{"formula": "In5Zn", "sg": "R32, #155", "xc": "optB88-vdW", "volume of the conventional unit cell (hexagonal axes) [Å³]": 477.0, "number of atoms in the cell": 18}
{"formula": "AuCuIn4Sc6", "sg": "I4/mmm, #139", "xc": "HSE12s", "volume of the conventional unit cell (24 atoms) [Å³]": 510.8}
{"formula": "ScRhS3", "sg": "P-1", "xc": "r2SCAN meta-GGA", "volume of the conventional unit cell [Å³]": 385.2, "number of atoms in the cell": 20}
{"formula": "ordered In0.5Al0.5P0.5Sb0.5", "sg": "R3m, #160", "xc": "SevenNet-0 (machine-learned potential)", "volume of the conventional unit cell (hexagonal axes, 12 atoms) [Å³]": 340.7}
{"formula": "In2Ni2Sr", "sg": "I4/mmm, #139", "xc": "BLYP", "volume of the conventional unit cell (Z = 2) [Å³]": 222.8, "volume per atom [Å³]": 22.28}
{"formula": "Lu2O2S", "sg": "P-3m1, #164", "xc": "r2SCAN+rVV10", "volume of the conventional unit cell (5 atoms) [Å³]": 76.00}
{"formula": "IrPtO4", "sg": "Cmmm", "xc": "DFT (PBE)", "volume of the conventional unit cell [Å³]": 133.4, "number of formula units Z": 2}
{"formula": "Pb2CoZnO2Se2", "sg": "P3m1", "xc": "SevenNet-0 (machine-learned potential)", "remark": "not the ground state", "volume of the conventional unit cell [Å³]": 168.6, "number of atoms in the cell": 8, "volume per atom [Å³]": 21.07}